| Compound | Symmetry | Method | Result |
|---|---|---|---|
| BaLa₂Se₄ | Cmcm | r²SCAN+rVV10 shifted to the HSE06 gap | computed onset above band gap 0.51 eV; onset of direct absorption at 10 per μm 3.17 eV; direct absorption at 589 nm 0.00 per μm; efficiency of an ideal solar cell 0.5 μm thick by direct absorption 10.7 % |
| rhombohedral Bi₂Te₃ | - | rVV10 | lowest optical phonon at the zone centre (negative if imaginary) 38.02 cm⁻¹ |